{"compound": "tetragonal silver indium tin sulfide (AgInSnS4)", "space_group": "P4_122", "method": "DFT (r2SCAN)", "E_form [eV/atom]": -0.56}
{"compound": "orthorhombic copper zinc plutonium oxide (CuZnPu2O8)", "space_group": "Cmmm", "method": "r2SCAN+U", "E_form [eV/atom]": -2.10}
{"compound": "orthorhombic mercury cadmium tantalum oxide (HgCd3Ta4O14)", "space_group": "Pmna", "method": "hybrid DFT (HSE06)", "E_form [eV/atom]": -2.25}
{"compound": "rhombohedral Cu6In intermetallic", "space_group": "R-3m", "method": "DFT (r2SCAN)", "E_form [eV/atom]": 0.00}
{"compound": "hexagonal Co3Rh4Pt intermetallic", "space_group": "P6_3/mmc", "method": "DFT (r2SCAN)", "E_form [eV/atom]": -0.01}
{"compound": "CsLi3Ta4O12", "space_group": "Im-3", "method": "DFT (LDA)", "remark": "doubtful: it includes the strain energy of another functional's geometry", "E_form [eV/atom]": -2.93}
{"compound": "Ca0.375La0.625VO3", "space_group": "Pnma", "system": "statistically disordered mixed crystal", "method": "r2SCAN+U", "E_form [eV/atom]": -3.15}
{"compound": "monoclinic SnSiGe3O9", "space_group": "C2", "method": "MACE-MPA-0 (machine-learned potential)", "E_form [eV/atom]": -1.93}
{"compound": "Sn3SiO8", "space_group": "P-4m2", "method": "LAK", "remark": "doubtful: it includes the strain energy of another functional's geometry", "E_form [eV/atom]": -1.86}
{"compound": "monoclinic silver ruthenium fluoride (AgRuF5)", "space_group": "C2/c", "method": "DFT (r2SCAN)", "E_form [eV/atom]": -1.76}
{"compound": "tetragonal AgAuCaGeTe4", "space_group": "I-4", "method": "r2SCAN+D3(BJ)", "remark": "doubtful: it includes the strain energy of another functional's geometry", "E_form [eV/atom]": -0.38}
{"compound": "monoclinic Nb3Se5Cl7", "space_group": "P2_1/m", "method": "DFT (r2SCAN)", "E_form [eV/atom]": -1.21}